According to r²SCAN, Cu3Be2Zn [P4/mmm] has a cell volume of 126.1 Å³ and a number of atoms in the cell of 12.
According to GGA-PBE, BLu₃O₆ [P-1, #2] has a unit cell volume of 263.2 Å³, a number of formula units Z of 2 and a volume per atom of 13.16 Å³.
According to r²SCAN, Cs4YF7 [C2/m] has a unit cell volume of 616.1 Å³ and a number of atoms in the cell of 24.
According to r²SCAN, Cu₂O₄Zr [P2, #3] has a conventional cell volume of 840.1 Å³ and a number of atoms in the cell of 77.
According to r²SCAN, Mg₂SeTe₃Zn₂ [P-4m2, #115] has a cell volume V of 235.6 Å³ and a number of formula units Z of 1.
According to EAM (force field), Au₂Cu [P4/nmm, #129] has a cell volume V (6 atoms) of 92.25 Å³.
At the r²SCAN level, S₂Sr₃Te [P-3m1, #164] shows a unit-cell volume (6 atoms) of 184.3 Å³.
According to r2SCAN+rVV10, Cs₂PoSe₃ [Cm, #8] has a volume of the conventional unit cell of 446.9 Å³ and a number of formula units Z of 2.
According to HSE, Cu₂O₄SiZn [C2/m, #12] has a unit cell volume of 166.8 Å³ and a number of atoms in the cell of 16.
At the GGA-PBEsol level, Ag₄CaGa₂Zn [R-3m, #166] shows a volume of the unit cell (hexagonal axes) of 439.7 Å³ and a number of atoms in the cell of 24.
According to r2SCAN+U+rVV10, WMoF6 [R-3] has a unit cell volume (hexagonal axes, 24 atoms) of 326.2 Å³ and a volume per atom of 13.59 Å³.
At the GGA-PBEsol level, GeIrPtSi [Pm, #6] shows a cell volume V of 120.9 Å³, a number of atoms in the cell of 8 and a volume per atom of 15.11 Å³.
At the LAK level, CaPdTe [F-43m] shows a cell volume V of 311.1 Å³, a number of atoms in the cell of 12 and a volume per atom of 25.93 Å³.
According to GGA-PBEsol, URhAl [P-62m] has a unit cell volume (Z = 3) of 161.2 Å³.
At the DFT-LDA level, NW [P6₃mc, #186] shows a cell volume (Z = 2) of 45.40 Å³.
At the GGA-PBEsol level, NbSn₂ [Fddd, #70] shows a unit cell volume (48 atoms) of 1053 Å³.
At the PET-OMat-S (machine-learned potential) level, Cu₂SnZr [P6₃/mmc, #194] shows a cell volume V of 137.1 Å³, a number of atoms in the cell of 8 and a volume per atom of 17.14 Å³.
At the r²SCAN level, Ag₃NdTe₃ [R-3, #148] shows a unit cell volume (hexagonal axes) of 1204 Å³, a number of atoms in the cell of 42 and a volume per atom of 28.66 Å³.
At the rVV10 level, 1T-PtS2 [P-3m1] shows a conventional cell volume of 57.30 Å³, a number of atoms in the cell of 3 and a volume per atom of 19.10 Å³.
At the r²SCAN level, Mo₄N₄Zr [I4/m, #87] shows a unit cell volume of 200.3 Å³ and a number of atoms in the cell of 18.
According to r2SCAN+rVV10, CdGe₂O₆Sn [R3, #146] has a unit-cell volume (hexagonal axes) of 395.5 Å³ and a number of formula units Z of 3.
At the GGA-PBEsol level, diamond-cubic Ge [Fd-3m] shows a cell volume of 182.5 Å³ and a number of atoms in the cell of 8.
According to GGA-PBEsol, Bi₃In₄Sb [I4mm, #107] has a conventional cell volume of 461.6 Å³ and a number of formula units Z of 2.
According to PBE+D3(BJ), TiSnNbS6 [P3m1] has a volume of the conventional unit cell of 176.7 Å³, a number of formula units Z of 1 and a volume per atom of 19.64 Å³.